{"formula": "CdGaPS", "sg": "R3m", "xc": "r2SCAN+rVV10 with independent particles and HSE06's gap, at 589 nm", "birefringence at 589 nm (if below the direct band gap)": 0.066, "index of refraction at λ = 589 nm (if hν is below the direct bandgap)": 2.93}